compound	symmetry	method	result
Pt4GeS4Se	R3m	DFT-PBEsol	unit cell volume (hexagonal axes, Z = 3) 488.3 Å³
CdZnSe2	P3m1	Stillinger-Weber (force field)	cell volume 200.6 Å³; number of atoms in the cell 8
Ni2In3	P-3m1	DFT (r2SCAN)	conventional cell volume 88.00 Å³; number of atoms in the cell 5
GeBi2Te4	I-4m2	DFT-PBEsol	unit cell volume (Z = 2) 451.6 Å³; volume per atom 32.25 Å³